| Formula | Symmetry | Case | Method | Remark | Calculated energy gap [eV] | experiment |
|---|---|---|---|---|---|---|
| defect chalcopyrite zinc indium telluride | - | on the r2SCAN+rVV10 structure | r2SCAN0 | - | 2.6 | band gap 1.4 eV (indirect, photoconductivity) |
| NaAgCdGeSe4 | I-4 | - | LDA | - | 0.6 | - |
| Cr2Ru5Rh5 | P4mm | P4mm order with 62% unlike pairs | r²SCAN | - | 0.0 | - |
| RaGdCuSe3 | Cmcm | - | HSE | - | 1.9 | - |
| Ba3SrAs3 | P2_13 | - | r2SCAN+rVV10 | - | 0.0 | - |
| Y2IrAgC | P4/mmm | - | HSE | - | 0.0 | - |
| Ca2Al2Te5 | P-3m1 | -0.8% biaxial strain in the (0001) plane | LDA | - | 0.2 | - |
| PrAsO4 | I41/a | - | HSE | 4f levels left out | 6.2 | - |